Calculated properties

According to r2SCAN, orthorhombic Pt4La3As4 (Immm, No. 71) has a mean interband ε2 from 800 to 2500 nm of 25.
According to r2SCAN, La2Pd4AsP3 (P-4m2) has a mean interband ε2 from 800 to 2500 nm of 33.
According to r2SCAN, tetragonal In2PdCo (P4/mmm, No. 123) has a mean interband ε2 from 800 to 2500 nm of 14.
At the r2SCAN level, hexagonal Rh6LaSi4 (P-6m2, No. 187) shows a mean interband ε2 from 800 to 2500 nm of 27.
At the r2SCAN level, tetragonal Zn2Rh4MgSi (P4/mmm, No. 123) shows a mean interband ε2 from 800 to 2500 nm of 19.
According to r2SCAN, orthorhombic Pt3Rh2Ta3 (Immm, No. 71) has a mean interband ε2 from 800 to 2500 nm of 44.
At the r2SCAN level, Sr3Pd7Ag2 (R-3m) shows a mean interband ε2 from 800 to 2500 nm of 28.
At the r2SCAN level, hexagonal Fe3Mn (P63/mmc, No. 194) shows a mean interband ε2 from 800 to 2500 nm of 45.